Simulation summary

* FrTlMnF5 in Pmmm: DFT-PBEsol polycrystalline transverse sound velocity 1.351 km/s, Debye temperature (elastic) 164.9 K